DFT results

La3GdPt4Bi4 intermetallic (P-43m, no. 215) by DFT-PBE -> cell volume (12 atoms) 332.7 Å³
Cd3MgS2Te2 (R3m, no. 160) by PET-OMAD-S (machine-learned potential) -> cell volume (hexagonal axes) 691.5 Å³, number of formula units Z 3, volume per atom 28.81 Å³